Computed values

| Compound | Space group | Theory | Remark | Result |
|---|---|---|---|---|
| Cs3BaSiAsS3 | P1 | HSE06+D3 | - | total magnetic moment per formula unit 0.00 μB |
| Au2WSiTe5 | R3m | r²SCAN+rVV10 | - | net magnetic moment 0.00 μB/formula unit |
| Co₆SiGe₂ | P6̄2m | HSE12 | another spin order may be lower | net moment 11.26 μB/formula unit |
| Sc₂Co₃Cu₃Au | Cm | DFT (r2SCAN) | another spin order may be lower | magnetic moment per formula unit 3.46 μB |
| TaNb₄C₄ | C2/m | r²SCAN+rVV10 | - | magnetic moment 0.00 μB per formula unit |
| Li₇BiGa₄O₁₂ | Pmn2₁ | r²SCAN+rVV10 | - | M_tot per f.u. 0.00 Bohr magnetons |
| FeHfCl₆ | R3̄ | r²SCAN+rVV10 | - | total magnetic moment 4.0 μB per formula unit |
| SrFe₄Al₈ | I4/mmm | DFT (r2SCAN) | - | total magnetic moment 8.30 μB per formula unit |
| rock-salt YP | Fm-3m | DFT (r2SCAN) | - | total spin moment 0.00 μB/formula unit |
| LaSI | Pbca | HSE06+D3 | - | magnetic moment per formula unit 0.00 μB |
| RuPd₂Co₃Si₃ | Amm2 | DFT (PBEsol) | another spin order may be lower | magnetic moment 2.30 μB/formula unit |
| MoTc₂Ga₂Ge₄ | I4mm | DFT (PBEsol) | - | total magnetic moment per formula unit 0.00 μB |